formula	symmetry	method	result
Y3NiSi3	C2/m	r²SCAN	elastic constant (C44) 78.8 GPa; elastic constant (C55) 56.7 GPa; elastic constant (C66) 71.6 GPa
Ni5Pt4Cu	C2/m	r²SCAN	elastic constant (C11) 345 GPa; elastic constant (C12) 180 GPa; elastic constant (C13) 128 GPa; elastic constant (C22) 306 GPa; elastic constant (C23) 185 GPa; elastic constant (C33) 343 GPa